- non-crystalline ZrSiO4, substitutional Ta on the Zr site, mean over sites: hybrid DFT (HSE06) (remark: this method failed its lab check; a learned potential made the glass) effective U for charge state 0 0.54 eV
- non-crystalline Y2O3, substitutional Ta on the Y site, mean over sites: hybrid DFT (HSE06) (remark: this method failed its lab check; a learned potential made the glass) effective U for charge state 0 0.63 eV
- non-crystalline InGaZnO4, interstitial Cu, mean over sites: hybrid DFT (HSE06) (remark: this method failed its lab check; a learned potential made the glass) effective U for charge state +2 1.75 eV
- non-crystalline GeO2, substitutional Ti on the Ge site, mean over sites: hybrid DFT (HSE06) (remark: this method failed its lab check; a learned potential made the glass; only 3 of 6 sites gave a value) effective U for charge state -1 -0.17 eV
- non-crystalline Al2HfO5, Al vacancy, mean over sites: hybrid DFT (HSE06) (remark: this method failed its lab check; a learned potential made the glass) effective U for charge state -2 -0.15 eV
- non-crystalline Al2O3, substitutional Br on the O site, mean over sites: hybrid DFT (HSE06) (remark: this method failed its lab check; a learned potential made the glass; only 2 of 6 sites gave a value) effective U for charge state 0 -0.74 eV
- non-crystalline Sc2O3, electrons trapped by the film itself, mean over sites: hybrid DFT (HSE06) (remark: this method failed its lab check; a learned potential made the glass) effective U for charge state -1 0.37 eV
- amorphous In2O3, In vacancy, mean over sites: hybrid DFT (HSE06) (remark: this method failed its lab check; a learned potential made the glass) effective U for charge state -2 -0.91 eV
- non-crystalline La2Hf2O7, substitutional In on the Hf site, mean over sites: hybrid DFT (HSE06) (remark: this method failed its lab check; a learned potential made the glass) effective U for charge state -2 -1.31 eV